- YAg2Al (Fm-3m): DFT-r2SCAN (remark: doubtful: the k-mesh, or the interpolation on it, may be too coarse) density of states within about 0.4 eV of the Fermi level 0.439 states/eV per atom
- trigonal Zr2Te3Se (No. 164): r2SCAN+rVV10 bulk modulus 28 GPa